stannite ZnCu2GeS4 (space group I-42m) | r²SCAN | magnetic moment 0.00 μB per formula unit
K2CaH4 (space group I4/mmm) | r²SCAN | magnetic moment 0.00 μB per formula unit